Formula; Symmetry; Case; Theory; Remark; Result
monoclinic CsCdAsS3; P2_1/c, monoclinic; -; r²SCAN+rVV10; -; "energy above the convex hull 0.0 meV/atom; E_coh 3.22 eV/atom; volumetric mass density 3.92 g/cm^3"
X1-neodymium monosilicate; -; -; r2SCAN; -; low-frequency dielectric constant 12.7
orthorhombic scandium oxybromide; Pmmn, orthorhombic; sheet, number of layers: 1; SevenNet-l3i5+D3(BJ) (machine-learned potential); -; cleavage energy 0.22 J m-2
tetragonal BaPd4SnP2; P4/mmm, tetragonal; -; r2SCAN; -; "zz component of the Ba electric-field-gradient tensor in its principal axis system -7.73 ×10²¹ V/m²; (Vxx − Vyy)/Vzz at the Ba site 0.00; magnitude of the Ba quadrupole coupling constant 44.1 MHz; Ba NQR frequency ν_NQR (highest line) 22.1 MHz; zz component of the Sn electric-field-gradient tensor in its principal axis system -4.65 ×10²¹ V/m²; (Vxx − Vyy)/Vzz at the Sn site 0.00"
marcasite-type FeP2; Pnnm; interstitial H, in the growth that favours it most; r²SCAN with HSE06 band edges; further charges may be stable; defect formation energy at mid-gap 1.44 eV
tetragonal MnCo2Al3; P4/mmm, tetragonal; (001) slab, terminated by Al over Co; r2SCAN; -; electron work function 3.61 eV
monoclinic (H3O)Al(H5O2)F5·2H2O; Pc, monoclinic; -; r²SCAN+rVV10 and r²SCAN; signs depend on the cell's orientation; "piezoelectric coefficient e11 0.10 C/m2; piezoelectric coefficient e12 0.05 C/m2; piezoelectric coefficient e13 0.07 C/m2; piezoelectric coefficient e15 0.02 C/m2; piezoelectric coefficient e24 0.03 C/m2; piezoelectric coefficient e26 0.06 C/m2"
triclinic C12H24N2O6S2V; P1, triclinic; -; r²SCAN+rVV10; -; "energy above the convex hull 116 meV/atom; E_coh 4.44 eV/atom; volumetric mass density 1.64 g/cm^3"